DFT results

crystal & symmetry & method & result \\
\hline
Mo3V & P4/mmm & vdW-DF3-opt2 & conventional cell volume 59.75 Å³; number of formula units Z 1 \\
TlCuTiN2 & P-4m2 & DFT (LDA) & conventional cell volume 77.58 Å³; number of atoms in the cell 5 \\
strontium sulfate (SrSO4) & P6222 & DFT-r2SCAN & unit cell volume (Z = 3) 302.2 Å³ \\
PtCs2H4 & P42/mnm & DFT-r2SCAN & conventional cell volume 336.8 Å³; number of formula units Z 2; volume per atom 24.06 Å³ \\
Sn2CaSrO6 & P4/mmm & DFT-r2SCAN & unit cell volume (10 atoms) 131.7 Å³ \\
InHgAsSe & R3m & r²SCAN+rVV10 & unit cell volume (hexagonal axes, Z = 3) 342.5 Å³ \\
Al3InN2As2 & R3m & MACE-MPA-0 (machine-learned potential) & cell volume (hexagonal axes) 421.4 Å³; number of formula units Z 3 \\
Cd7Pt & Fm-3m & DFT-r2SCAN & unit cell volume 633.2 Å³; number of formula units Z 4 \\
Al3Ga3As4Sb2 & Cm & DFT-r2SCAN & unit cell volume (Z = 2) 597.3 Å³ \\
NdLaSe3 & Pnma & r²SCAN+rVV10 & unit cell volume (Z = 4) 547.6 Å³ \\
Zn5CaO6 & P31m & DFT-PBEsol & volume of the conventional unit cell 150.1 Å³; number of atoms in the cell 12 \\
SnPdLa & P-62m & vdW-DF-cx & volume of the unit cell (Z = 3) 212.4 Å³; volume per atom 23.59 Å³ \\